DFT results

formula	space group	theory	result
Pt5Rh3	P4/mmm, tetragonal	r2SCAN	plasma frequency 6.39 eV; rms Fermi velocity 4.36 ×10⁵ m/s; resistivity times mean free path 5.97 ×10⁻¹⁶ Ω m²; lowest plasma frequency 5.27 eV; highest plasma frequency 6.88 eV; resistivity times mean free path along best axis 4.98 ×10⁻¹⁶ Ω m²
BeLaH5	Imm2, orthorhombic	r2SCAN	plasma frequency 1.15 eV; rms Fermi velocity 3.20 ×10⁵ m/s; resistivity times mean free path 144 ×10⁻¹⁶ Ω m²; lowest plasma frequency 1.04 eV; highest plasma frequency 1.29 eV; resistivity times mean free path along best axis 97.9 ×10⁻¹⁶ Ω m²
GaZnPtSr	R3m, rhombohedral	r2SCAN	plasma frequency 5.11 eV; rms Fermi velocity 7.75 ×10⁵ m/s; resistivity times mean free path 15.8 ×10⁻¹⁶ Ω m²; lowest plasma frequency 2.64 eV; highest plasma frequency 5.97 eV; resistivity times mean free path along best axis 12.0 ×10⁻¹⁶ Ω m²
Pd3TiSe4	P-43m	r2SCAN+rVV10	plasma frequency 2.71 eV; rms Fermi velocity 3.31 ×10⁵ m/s; resistivity times mean free path 23.8 ×10⁻¹⁶ Ω m²